First-principles data

Sc3BiSbTe (P2/c), 2 + 2 superlattice
functional: r²SCAN
mean distance from Sb to its 6 nearest neighbours: 2.920 Å
mean distance from Bi to its 6 nearest neighbours: 2.972 Å